Calculated properties

* TiTaO4 in P2/c: r²SCAN ρ 7.23 g/cm^3, energy relative to the most stable decomposition products 8 meV atom⁻¹, E$_{coh}$ per atom 7.14 eV/atom, density of states at the Fermi energy 0.04 per eV per atom
* Ba$_{2}$SbCl in Pnma: r²SCAN ρ 4.42 g/cm^3, E$_{coh}$ per atom 3.89 eV/atom
* rock-salt ZrC: r²SCAN ρ 6.55 g/cm^3, E$_{coh}$ per atom 7.65 eV/atom, density of states at the Fermi energy 0.13 per eV per atom; vs experiment: density = 6.73 g/cm³ (cubic, 293 K), cohesive energy = 7.86 eV per atom (NaCl-type)
* CaRuB2 in Pnma: r²SCAN ρ 5.45 g/cm^3, energy relative to the most stable decomposition products 93 meV atom⁻¹, E$_{coh}$ per atom 5.53 eV/atom, density of states at the Fermi energy 0.18 per eV per atom
* spinel Cr$_{2}$ZnSe$_{4}$: r²SCAN ρ 5.51 g/cm^3, energy relative to the most stable decomposition products -30 meV atom⁻¹, E$_{coh}$ per atom 3.52 eV/atom; vs experiment: density = 5.49 g/cm³ (spinel, pycnometric)
* BeCoSi in Imm2, without spin polarization: r²SCAN ρ 5.51 g/cm^3, E$_{coh}$ per atom 4.72 eV/atom, density of states at the Fermi energy 0.29 per eV per atom
* GaScCs$_{2}$I$_{6}$ in R-3: r2SCAN+rVV10 ρ 4.45 g/cm^3, energy relative to the most stable decomposition products 55 meV atom⁻¹, E$_{coh}$ per atom 3.12 eV/atom
* InSiTe3 in R-3: r2SCAN+rVV10 ρ 5.58 g/cm^3, E$_{coh}$ per atom 3.29 eV/atom
* Hg$_{3}$Cs$_{2}$S$_{4}$ in Ibam: r2SCAN+rVV10 ρ 6.33 g/cm^3, energy relative to the most stable decomposition products -49 meV atom⁻¹, E$_{coh}$ per atom 2.54 eV/atom
* GaFe$_{2}$Li$_{3}$O$_{6}$ in P-3m1: r2SCAN+U ρ 4.57 g/cm^3, energy relative to the most stable decomposition products 32 meV atom⁻¹
* V$_{2}$CuO$_{6}$ in P-1: r²SCAN ρ 3.93 g/cm^3, energy relative to the most stable decomposition products -14 meV atom⁻¹, E$_{coh}$ per atom 5.49 eV/atom
* UTa<sub>4</sub>C<sub>5</sub> in P6<sub>3</sub>/mmc, No. 194: r²SCAN ρ 14.43 g/cm^3, energy relative to the most stable decomposition products -9 meV atom⁻¹, E$_{coh}$ per atom 8.20 eV/atom, density of states at the Fermi energy 0.45 per eV per atom
* WMg$_{3}$N$_{4}$ in Pmn2$_{1}$: PBEsol ρ 5.06 g/cm^3
* BiScPo$_{3}$ in C2/m: r2SCAN+rVV10 ρ 8.37 g/cm^3, energy relative to the most stable decomposition products 39 meV atom⁻¹, E$_{coh}$ per atom 3.42 eV/atom
* C11b MoU$_{2}$: PBE ρ 16.64 g/cm^3, energy relative to the most stable decomposition products 80 meV atom⁻¹, E$_{coh}$ per atom 6.21 eV/atom, density of states at the Fermi energy 2.47 per eV per atom
* AuPtF$_{6}$ in P-1: r²SCAN ρ 7.54 g/cm^3, energy relative to the most stable decomposition products 8 meV atom⁻¹, E$_{coh}$ per atom 3.10 eV/atom
* PrOs2B2 in Fddd: r²SCAN ρ 11.87 g/cm^3, energy relative to the most stable decomposition products -54 meV atom⁻¹, density of states at the Fermi energy 0.35 per eV per atom
* Fe$_{4}$Co$_{5}$Ge$_{3}$O$_{16}$ in P-4m2: r²SCAN ρ 5.67 g/cm^3, energy relative to the most stable decomposition products 38 meV atom⁻¹, E$_{coh}$ per atom 5.04 eV/atom, density of states at the Fermi energy 0.23 per eV per atom
* hexagonal NiSrO$_{3}$ in P6$_{3}$/mmc: PBE ρ 5.25 g/cm^3, energy relative to the most stable decomposition products -61 meV atom⁻¹, E$_{coh}$ per atom 4.82 eV/atom
* PtAg in P-3m1: PBEsol ρ 16.07 g/cm^3, mean distance to the closest neighbouring atom 2.768 Å, lattice parameter a 2.768 Å, length of lattice vector c 9.431 Å, mean distance between the platinum site and the 12 closest atoms 2.804 Å
* Lu2HfN3Cl in P-6m2: r2SCAN+rVV10 ρ 9.13 g/cm^3, energy relative to the most stable decomposition products 20 meV atom⁻¹, E$_{coh}$ per atom 6.66 eV/atom
* TiMn$_{2}$S$_{6}$ in P-3m1: r2SCAN+rVV10 ρ 3.47 g/cm^3, energy relative to the most stable decomposition products 1 meV atom⁻¹, E$_{coh}$ per atom 4.40 eV/atom
* Cr$_{3}$Fe$_{2}$O$_{8}$ in C2/m: r2SCAN+U ρ 4.56 g/cm^3, energy relative to the most stable decomposition products 35 meV atom⁻¹
* Fe$_{4}$Nd$_{3}$LaO$_{12}$ in Pm: r2SCAN+U ρ 6.82 g/cm^3, energy relative to the most stable decomposition products 1 meV atom⁻¹
* NiF$_{2}$ in R-3m: PBE ρ 3.86 g/cm^3, energy relative to the most stable decomposition products 69 meV atom⁻¹, E$_{coh}$ per atom 4.00 eV/atom; vs experiment: NiF2 (P42/mnm): density = 4.72 g/cm³ (pycnometry in benzene), cohesive energy = 4.26 eV per atom (heats of formation)
* ZnCrSbTe in P3m1: r²SCAN ρ 6.07 g/cm^3, energy relative to the most stable decomposition products 191 meV atom⁻¹, E$_{coh}$ per atom 2.61 eV/atom, density of states at the Fermi energy 0.37 per eV per atom
* H4POCl in Cm: r2SCAN+rVV10 ρ 1.53 g/cm^3, energy relative to the most stable decomposition products 134 meV atom⁻¹, E$_{coh}$ per atom 3.03 eV/atom
* YCuSi in P63/mmc: PBEsol ρ 5.55 g/cm^3, density of states at the Fermi energy 0.44 per eV per atom
* perovskite GaErO$_{3}$: PBE ρ 8.49 g/cm^3, energy relative to the most stable decomposition products 50 meV atom⁻¹
* BiCl$_{3}$ in P2$_{1}$/c: r2SCAN+D4 ρ 4.39 g/cm^3; vs experiment: BiCl3 (Pna21): density = 4.75 g/cm³ (given as specific gravity)
* MgGeF$_{6}$ in Pna2$_{1}$: r²SCAN ρ 3.86 g/cm^3, energy relative to the most stable decomposition products 31 meV atom⁻¹, E$_{coh}$ per atom 4.47 eV/atom
* VFe$_{2}$F$_{6}$ in P4$_{2}$/mnm: r2SCAN+U ρ 4.13 g/cm^3, energy relative to the most stable decomposition products 2 meV atom⁻¹